First-principles data

Ca-Pd-Au compound Ca2Pd3Au in R-3m, No. 166 | hybrid DFT (HSE06) | frequency of the lowest Γ-point optical mode (negative values denote imaginary frequencies) 46.87 cm^-1
Ta-W-Rh compound Ta5W4Rh in P4/mmm, No. 123 | DFT (r2SCAN) | mean atomic volume 16.6 Å^3/atom
C5H9LuN2O8 in C2221 | r2SCAN+rVV10 | average net Bader charge per N atom -1.35 e | average net Bader charge per H atom 0.28 e | average net Bader charge per Lu atom 2.34 e | average net Bader charge per C atom 1.64 e | average net Bader charge per O atom -1.29 e
Pt2CuIn in P4/mmm | DFT (r2SCAN) | energy of the highest-frequency phonon mode 27 meV
sodium protactinium neptunium nitride (Na2PaNpN4) in P2/m, No. 10 | r2SCAN shifted to the HSE06 gap | refractive index n for 589 nm light polarised nearly normal to the b–c plane 2.20 | refractive index n for 589 nm light polarised at 9° to the c axis 2.87 | index of refraction for b-polarized light (589 nm) 2.99
AgInCr4S8 thiospinel | DFT (r2SCAN) | n(Ag 4d) per atom summed over filled states 9.7 | occupied Ag 4d band center relative to the valence band maximum -3.18 eV | n(In 5s) per atom summed over filled states 1.0 | occupied In 5s band center relative to the valence band maximum -6.92 eV | n(In 5p) per atom summed over filled states 1.5 | n(Cr 3d) per atom summed over filled states 4.7
neodymium scandium silicide (Nd2ScSi2) in P4/mbm, No. 127, (310) surface plane | DFT (r2SCAN) | E_surf 1.28 J/m2
Sc-Au-Ag-Ga compound Sc4Au2AgGa in R-3m, No. 166, (11-20) surface plane, 11.9 Å thin film | vdW-DF2 | vacuum work function 4.12 eV